First-principles data

r2SCAN gives Zr3GeO8 [I-42m] a magnetic moment of 0.0 μB/atom.

r2SCAN+rVV10 predicts that ThCr2Si2-type BaRh2As2 [I4/mmm] has a magnetic moment of 0.0 μB/atom.

r2SCAN predicts that LiAgGa2S4 [I-4] has a magnetic moment of 0.0 μB/atom.

r2SCAN predicts that Mn2HfIn [Fm-3m] has a magnetic moment of 1.5 μB/atom.

r2SCAN predicts that CaFe5As3 [P21/m] has a magnetic moment of 0.4 μB/atom.

PBE gives Ta2NCl2 [P-3m1] a magnetic moment of 0.0 μB/atom.

r2SCAN predicts that RhCu4Zn2 [R-3m] has a magnetic moment of 0.0 μB/atom.

HSE06 gives Sm4Ni3WO12 [P-1] (remark: 4f moments left out) a magnetic moment of 0.1 μB/atom.

r2SCAN gives NaInTe2 [I4/mcm] a magnetic moment of 0.0 μB/atom.

r2SCAN gives Ho2MgTiO6 [P21/m] (remark: 4f moments left out) a magnetic moment of 0.0 μB/atom.

r2SCAN predicts that Mg(N3)2 [P-4n2] has a magnetic moment of 0.0 μB/atom.

PBEsol gives KVMoO6 [P21] a magnetic moment of 0.0 μB/atom.

rev-vdW-DF2 predicts that AlSbO3 [R-3] has a magnetic moment of 0.0 μB/atom.

r2SCAN predicts that ScFeH4 [P4/mmm] has a magnetic moment of 0.0 μB/atom.

r2SCAN predicts that KTaWO6 [Ima2] has a magnetic moment of 0.0 μB/atom.

r2SCAN+D4 gives (HClO)(Cl2) [P21/c] a magnetic moment of 0.0 μB/atom.

PBEsol gives Li2Cd2Sn [P4/mbm] a magnetic moment of 0.0 μB/atom.

In experiments on CrAlGe (TiSi2 type, orthorhombic, Fddd), the saturation moment per atom is 0.138 μB (5 K, Arrott plot). r2SCAN gives CrAlGe [Fdd2] a magnetic moment of 0.0 μB/atom.

r2SCAN+rVV10 predicts that Li2Cu3Si [R-3m] has a magnetic moment of 0.0 μB/atom.

r2SCAN+rVV10 predicts that K3Na2ThP3 [C2/m] has a magnetic moment of 0.0 μB/atom.

r2SCAN predicts that KNiSnO4 [C2] has a magnetic moment of 0.0 μB/atom.

PBEsol predicts that Hf4CN2S2 [P-3m1] has a magnetic moment of 0.0 μB/atom.

r2SCAN+rVV10 gives SnAsBr [P3m1] a magnetic moment of 0.0 μB/atom.

r2SCAN+rVV10 gives LiCuS [Cmme] a magnetic moment of 0.0 μB/atom.

r2SCAN gives Th2RuN3 [Immm] a magnetic moment of 0.0 μB/atom.

r2SCAN predicts that CsPaF6 [Cmme] has a magnetic moment of 0.0 μB/atom.

r2SCAN gives BaCr3S3 [P63/m] a magnetic moment of 0.6 μB/atom.

r2SCAN predicts that ZrNb3 [P4/nmm] has a magnetic moment of 0.0 μB/atom.

r2SCAN gives CdGa2I2Br6 [P-3] a magnetic moment of 0.0 μB/atom.

r2SCAN gives OsInGa2 [P42nm] a magnetic moment of 0.0 μB/atom.

optB86b-vdW gives LuTiO3Br [C2/m] a magnetic moment of 0.0 μB/atom.

r2SCAN+rVV10 predicts that BiSbCl4 [P21] has a magnetic moment of 0.0 μB/atom.